First-principles data

Compound; Method; Remark; Insulator density [g/cm³]; Insulator's optical permittivity
amorphous Al0.5Ti0.5O1.5N0.17 on monolayer WSe2; r²SCAN; "a learned potential made the glass; this method failed its lab check"; 3.185; 3.924
amorphous Ca0.6Be0.4O1 on GaN; r²SCAN; a learned potential made the glass; 2.726; 3.006
amorphous Al0.5Zr0.5O1.07N0.46 on GaN; r²SCAN; a learned potential made the glass; 4.339; 4.420
GaN/a-Si0.6Ba0.4O1.6 interface; r²SCAN; a learned potential made the glass; 3.674; 2.572
InGaP2/a-Zr0.6Ca0.4O1.6 interface; r²SCAN; "a learned potential made the glass; this method failed its lab check"; 4.273; 3.805
GaN/a-Mg0.6Al0.4O1.2 interface; r²SCAN; a learned potential made the glass; 2.82; 2.71
GaN/a-Si0.9Ca0.1O1.9 interface; r²SCAN; a learned potential made the glass; 2.31; 2.21
amorphous Ti0.5Zr0.5O1.45N0.36 on 4H-SiC; r²SCAN; a learned potential made the glass; 4.65; 5.67
1L-WSe2/a-TaO2.14N0.24 interface; r²SCAN; "a learned potential made the glass; this method failed its lab check"; 7.272; 4.329